DFT results

Cs2Mg2SbBi in P4mm was studied in PET-OMat-S (machine-learned potential), where its volume of the unit cell (6 atoms) equals 232.5 Å³ and its volume per atom equals 38.75 Å³.

Within r2SCAN meta-GGA, intermetallic Th3Ru in I-42m is found to have a volume of the unit cell of 866.9 Å³ and a number of formula units Z of 8.

Within rVV10, antimony pentoxide in C2/c is found to have a volume of the unit cell of 341.3 Å³, a number of atoms in the cell of 28 and a volume per atom of 12.19 Å³.

GdSI in Pmmn was studied in r2SCAN+rVV10, where its volume of the unit cell (Z = 2) equals 209.3 Å³ and its volume per atom equals 34.89 Å³.

Sr2SnTiO6 in Amm2 was studied in DFT (PBE), where its volume of the unit cell (Z = 2) equals 263.2 Å³ and its volume per atom equals 13.16 Å³.

KAlTe2 in I4/mcm was studied in PBE+D3(BJ), where its volume of the unit cell equals 497.1 Å³ and its number of formula units Z equals 4.

MgHgZn2Te4 in P-4m2 was studied in SevenNet-l3i5 (machine-learned potential), where its volume of the unit cell equals 260.7 Å³ and its number of formula units Z equals 1.

Within DFT (PBEsol), HfPtSi in P-62m is found to have a volume of the unit cell of 142.5 Å³, a number of formula units Z of 3 and a volume per atom of 15.83 Å³.

Within r2SCAN meta-GGA, RbLi2As (rubidium lithium arsenide) in Fm-3m is found to have a volume of the unit cell of 346.1 Å³, a number of formula units Z of 4 and a volume per atom of 21.63 Å³.

Within PBE+D3(BJ), NbW3S3Se5 in Cm is found to have a volume of the unit cell of 461.7 Å³, a number of atoms in the cell of 24 and a volume per atom of 19.24 Å³.

Within DFT (PBEsol), TaNbRu2Cu4 in Pmm2 is found to have a volume of the unit cell of 107.4 Å³ and a number of formula units Z of 1.

spinel titanium disulfide was studied in PBEsol0, where its volume of the unit cell equals 905.4 Å³ and its number of atoms in the cell equals 48.

Cu2MoO5 (copper molybdenum oxide) in P-1 was studied in r2SCAN meta-GGA, where its volume of the unit cell (Z = 2) equals 175.0 Å³.

intermetallic FeNi7 in Fm-3m was studied in DFT (PBEsol), where its volume of the unit cell equals 335.9 Å³, its number of atoms in the cell equals 32 and its volume per atom equals 10.50 Å³.

Nd2Mn3Cu9As7 (neodymium manganese copper arsenide) in P-6 was studied in r2SCAN meta-GGA, where its volume of the unit cell equals 336.4 Å³ and its number of atoms in the cell equals 21.

Within DFT (PBE), Ta2MnFe in P4/mmm is found to have a volume of the unit cell of 57.39 Å³, a number of atoms in the cell of 4 and a volume per atom of 14.35 Å³.